Simulation summary

With G0W0 from r2SCAN, we obtain for Tl5Hg2Te5 (C2/m) a reduction in band dispersion at E_F by G₀W₀ corrections to r²SCAN of -6 %, a r2SCAN+G0W0 occupied QP bandwidth of 6.72 eV and a G0W0 quasiparticle weight at the Fermi level (r2SCAN starting point) of 0.70.